Computed values

With r2SCAN, we obtain for AcCuPu2N4 in Cmcm a N(E_F) including spin-orbit coupling of 0.14 per eV per atom.
Calculations on AgIn2SbTe2 in I-4m2, tetragonal with r²SCAN + spin-orbit coupling (remark: The undoped crystal's own electrons and holes change the coefficient by 10 μV/K or more up to 10¹⁹ per cm³ at 300 K, up to 10¹⁹ at 600 K and up to 10²⁰ at 900 K, and the second set's often at heavier doping and lower temperature too. Those values, of which some even have their sign reversed, hang on the gap, and on giving electrons and holes the same relaxation time. r2SCAN usually makes a gap too narrow. HSE06 gives these bands a gap of 0.28 eV) yield an undoped Seebeck coefficient at 900 K in the density-of-states scattering model of -36 μV/K.
Calculations on La6Bi2SbTe3 in C2/m, monoclinic with r²SCAN+rVV10 yield a La 5d electron count per atom (filled states) of 2.1, a La 4f electron count per atom (filled states) of 0.2, a band center ε_4f − E_F of occupied La states of -1.97 eV, a Bi 6s electron count per atom (filled states) of 1.6, a band center ε_6s − E_F of occupied Bi states of -10.89 eV and a Bi 6p electron count per atom (filled states) of 3.7.
Calculations on Y3Mg9Ag2 in Immm with r2SCAN yield a hyperbolic bandwidth of 0.00 eV and an average interband contribution to Im(ε) in the 800–2500 nm range of 43.
Calculations on BaSF6 in C2, monoclinic with HSE06+BSE yield a binding energy E_b of the lowest-energy direct exciton of 2.195 eV, a lowest bright exciton energy of 3.901 eV, an absorption edge at α = 10 μm⁻¹ of 3.744 eV, a reflectance at 589 nm of 6.978 % and a n at 589 nm of 1.718.
With PBE0, we obtain for RbMgZnBO3Br2 in R3, rhombohedral (remark: without LO-TO splitting) an ω_max(Γ) of 1277 cm⁻¹.
With r2SCAN, we obtain for ThTcAsN in P4/nmm a cell volume per atom of 18 Å^3/atom.
Calculations on CaIrZnSi2 in I-4m2, tetragonal with r2SCAN yield an abs(C_Q) for Zn of 2.07 MHz, a position of the highest-frequency peak in the zinc NQR spectrum of 0.621 MHz and an EFG asymmetry parameter η at the Si site of 0.33.
With PBEsol, we obtain for PdAl2 in Fm-3m, cubic (+1.2% biaxial strain in the (001) plane) an electronic density of states near the Fermi level (within about 0.2 eV) of 0.387 states/eV per atom, a mean magnitude of the group velocity on the Fermi surface of 10.51 10⁵ m/s, an E_strain of 2.266 meV atom⁻¹ and an average in-plane stress (tensile positive) of 1.759 GPa.
Calculations on Sc(NH3)2Cl3 in P-1 with r²SCAN+rVV10 yield a mean Bader basin volume V_Bader of Sc of 9.4 Å^3, a mean Bader basin volume V_Bader of N of 16.1 Å^3, a mean Bader basin volume V_Bader of H of 3.7 Å^3 and a mean Bader basin volume V_Bader of Cl of 31.5 Å^3.
Calculations on FrTiCl3 in C2/m with r²SCAN+U+rVV10 yield an E_hull of 0.0 meV atom⁻¹, a theoretical density of 4.34 g/cc and a ΔE_f with SOC of -2.087 eV atom⁻¹.
Calculations on Li2CoNi6Ga3 in I4/mmm (double counting: fixed, bands: r2scan, kelvin: 600) with r²SCAN+DMFT at 600 K with a fixed double counting yield a magnetic-ion contribution to the states at the poorer edge of the DMFT gap (0 if there is no gap or a wide band sets it) of 0.00 %.
Calculations on Zr4PN2 in Cmcm, orthorhombic with r2SCAN yield a Zr 4d electron count per atom (filled states) of 2.8, a band center ε_4d − E_F of occupied Zr states of -3.01 eV, a P 3p electron count per atom (filled states) of 3.7, a band center ε_3p − E_F of occupied P states of -4.49 eV, a N 2p electron count per atom (filled states) of 4.1 and a band center ε_2p − E_F of occupied N states of -5.05 eV.
Calculations on a Fe_Sn center in 4H-SnS2 in P63mc, hexagonal with HSE06 yield a (+/0) thermodynamic transition level above the valence band edge of 0.21 eV, a (+/0) thermodynamic transition level below the conduction band edge of 1.94 eV, a (0/-) thermodynamic transition level above the valence band edge of 1.43 eV and a (0/-) thermodynamic transition level below the conduction band edge of 0.72 eV.
Calculations on Ta2MoWCo8 in P-4m2 with PBEsol yield a cell volume per atom of 12 Å^3/atom.
Calculations on a Si_N center in β-Si3N4 (site 2c at 1/3 2/3 0.25, in the growth that favours it most) with r²SCAN with HSE06 band edges (remark: further charges may be stable) yield a defect formation energy at mid-gap of 5.09 eV.
With r²SCAN shifted to the HSE06 gap, we obtain for SrErNpO6 in P-31c, trigonal a n(0) of 1.99, an ε_∞ of 3.95, a n at 589 nm of 2.05, a long-wavelength birefringence of 0.148, a birefringence at 589 nm of 0.164 and an Abbe number V_d of 20.
Calculations on Sc3IrZn in Cmcm with r2SCAN yield an unscreened Drude plasma energy of 2.44 eV, a minimum unscreened plasma energy over polarizations of 1.81 eV, a lowest plasmon frequency of 13.34 eV, a quasi-static Q_LSPR (−ε_1/ε_2) at 633 nm of 0.29, a solar energy absorption of an opaque layer of 45 % and a T_lum (film thickness 10 nm) of 41 %.
With r2SCAN, we obtain for BaPtF6 in R-3m, rhombohedral (remark: without LO-TO splitting) an ω_max(Γ) of 606 cm⁻¹.
Calculations on MnSbF4 in I41/amd with r²SCAN+U yield a hole eff. mass (ab plane) of 1.3 m_e and a hole effective mass along the c axis of 0.36 m_e.
Calculations on KGdSiTe4 in P21 with r²SCAN+rVV10 yield a width of the fully spin-polarized energy window below the VBM of 0.02 eV and a width of the fully spin-polarized energy window above the CBM of 0.18 eV.
With r²SCAN + spin-orbit coupling, we obtain for electrons in the conduction band of PtSO4 in P42/m, tetragonal (remark: The electrons are so heavy that they may hop rather than move in bands, which the calculation assumes) a thermoelectric power (TEP) at 900 K with doping of 1e+18 per cubic centimetre of -850 μV/K, a thermoelectric power (TEP) at 900 K with doping of 1e+19 per cubic centimetre of -651 μV/K, a thermoelectric power (TEP) at 900 K with doping of 1e+20 per cubic centimetre of -453 μV/K and a thermoelectric power (TEP) at 900 K with doping of 1e+21 per cubic centimetre of -253 μV/K.
Calculations on RbPb2NpBr8 in P2/m, monoclinic with r²SCAN+rVV10 shifted to the HSE06 gap yield an E_onset (direct absorption, α = 1/μm) of 3.18 eV, a theoretical optical absorption onset relative to E_g of 0.17 eV, an E_onset (direct absorption, α = 10/μm) of 5.16 eV, an α at 589 nm (direct transitions only) of 0.00 per μm and an ideal solar conversion efficiency of a 0.5 micron thick PV cell without phonon-assisted absorption of 3.0 %.
With r2SCAN, we obtain for o-MgB12C2 (at 600 K) a κ_lat (a axis) of 22 W/(m·K), a lattice thermal conductivity along [010] of 11 W/(m·K) and a κ_L,c of 19 W/(m·K).
Calculations on ZnGa4Al7 in P-3m1, trigonal with r2SCAN yield a zinc 3d density of states at the Fermi energy per eV per zinc atom of 0.012, a gallium 4s density of states at the Fermi energy per eV per gallium atom of 0.12, a gallium 4p density of states at the Fermi energy per eV per gallium atom of 0.23 and an aluminum 3p density of states at the Fermi energy per eV per aluminum atom of 0.22.
Calculations on C4H8N4 in P21/c with r²SCAN+rVV10 yield a shortest H–N distance of 1.03 Å, a shortest C–H distance of 1.09 Å and a shortest C–N distance of 1.31 Å.
Calculations on ScZr2Cu in I4/mmm, tetragonal with r2SCAN yield a volume dependence of the magnetic moment, ∂ln m/∂ln V of 3.43 and a bulk modulus B of 91.4 GPa.
Calculations on a (101)-oriented surface of ScNiP in Pnma, orthorhombic (no spin) with r2SCAN yield a surface energy of 1.7 J m⁻².
With PET-OMAD-S (machine-learned potential), we obtain for Hf3B4 in Immm, orthorhombic a minimum optical phonon frequency ω_min at the Γ point (imaginary modes negative) of 132.7 cm⁻¹.
With HISS, we obtain for AuAl in P21/m, monoclinic an electronic density of states near the Fermi level (within about 0.2 eV) of 0.179 states/eV per atom.
With r2SCAN, we obtain for K3Mg2H7 in I4/mmm an incompressibility of 28 GPa.
Calculations on La2Rh3CuSi4 in P-4m2, tetragonal with r2SCAN yield an imaginary dielectric function ε_2 (interband only) at 0.5 eV of 98, an imaginary dielectric function ε_2 (interband only) at 0.75 eV of 56, an imaginary dielectric function ε_2 (interband only) at 1 eV of 36, an imaginary dielectric function ε_2 (interband only) at 1.25 eV of 25, an imaginary dielectric function ε_2 (interband only) at 1.5 eV of 14 and an imaginary dielectric function ε_2 (interband only) at 2 eV of 12.